Calculated properties

With GLLB-SC, we obtain for zinc oxide (+3.6% biaxial (0001) strain at constant perpendicular cell length) a hole effective mass (harmonic mean over directions) of 0.659 m₀. Experimentally, unstrained ZnO (wurtzite, P63mc) has a hole mass of 0.59 m_e.

With r²SCAN, we obtain for Al$_2$HfO$_5$ (No. 10) a r2SCAN electronic dielectric constant of 2.97.

Calculations on LaIrSiH (No. 129) with r²SCAN yield an E$_f$ of -1.00 eV atom⁻¹.

With r2SCAN with spin-orbit coupling, we obtain for Pb$_3$As$_2$ (No. 166) a r2SCAN+SOC band gap of 0.00 eV and a topological bandgap E$_g$ from r2SCAN of 0.00 eV.

With r²SCAN, we obtain for L12 PdAu$_3$ (No. 221) a mean magnitude of the group velocity on the Fermi surface of 8.895 10⁵ m/s.

With LDA, we obtain for a sheet of YOI (P4/nmm) (1 layer) an energy of cleavage of 0.18 J/m^2.

With r²SCAN, we obtain for Cr$_2$V$_3$Se$_6$ (No. 148) a ρ of 5.80 g cm⁻³ and a cohesive energy of the solid of 4.26 eV atom⁻¹.

With PET-OMAD-S (machine-learned potential), we obtain for KAu$_3$NI (No. 156) a minimum optical phonon frequency ω$_{min}$ at the Γ point (imaginary modes negative) of 34.89 cm⁻¹.

With r²SCAN, we obtain for Sr$_3$SnS$_4$ (No. 221) a computed minimum vertical gap between the valence and conduction bands of 0.69 eV.

With r2SCAN+U, we obtain for Ba2LaNiO5 (Ima2) a mean atomic volume of 16.1 Å^3/atom.

With PBEsol, we obtain for GaBP$_2$ (No. 115) (pressurized to 1.5 GPa) a change in cell volume of -1.240 %.

Calculations on CsBiAlF$_7$ (No. 143) with r²SCAN yield a magnetic moment of 0.00 μB/atom.